{"formula": "cubic strontium zirconium oxide", "sg": "Pm3̄m", "xc": "SevenNet-0 (machine-learned potential)", "unit cell volume (Z = 1) [Å³]": 73.96}
{"formula": "rhombohedral Ti₃Cr₂", "sg": "R3̄m", "xc": "LAK", "unit cell volume (hexagonal axes) [Å³]": 228.0, "number of atoms in the cell": 15}
{"formula": "hexagonal Na₂Ta₃O₆", "sg": "P6₃22", "xc": "r²SCAN+rVV10", "unit cell volume [Å³]": 258.9, "number of atoms in the cell": 22, "volume per atom [Å³]": 11.77}
{"formula": "Ca9Sn3N2", "sg": "P-3m1", "xc": "r2SCAN", "unit cell volume (14 atoms) [Å³]": 359.8}
{"formula": "tetragonal Sn (tin)", "sg": "P4₃2₁2", "xc": "r²SCAN+rVV10", "unit cell volume [Å³]": 363.2, "number of atoms in the cell": 12, "volume per atom [Å³]": 30.27}
{"formula": "orthorhombic CaIr₂Zn₃", "sg": "Cmcm", "xc": "r2SCAN", "unit cell volume (Z = 4) [Å³]": 425.5}
{"formula": "CaInCl3", "sg": "Cmcm", "xc": "MACE-MPA-0 (machine-learned potential)", "unit cell volume [Å³]": 598.9, "number of atoms in the cell": 20, "volume per atom [Å³]": 29.95}
{"formula": "trigonal BaMgCu₂Al₂", "sg": "P3̄m1", "xc": "PBEsol", "unit cell volume [Å³]": 126.3, "number of formula units Z": 1}
{"formula": "monoclinic Sb₂O₃ (diantimony trioxide)", "sg": "C2/m", "xc": "r²SCAN+rVV10", "unit cell volume [Å³]": 178.5, "number of formula units Z": 2}
{"formula": "orthorhombic Y₃Pd₄Sn₄", "sg": "Immm", "xc": "r2SCAN", "unit cell volume (Z = 2) [Å³]": 475.6}
{"formula": "monoclinic CsI₂", "sg": "C2/m", "xc": "PBEsol", "unit cell volume (Z = 4) [Å³]": 623.8, "volume per atom [Å³]": 51.98}
{"formula": "monoclinic Al₄SbAs₃", "sg": "P2₁", "xc": "r²SCAN+D4", "unit cell volume [Å³]": 356.6, "number of formula units Z": 2}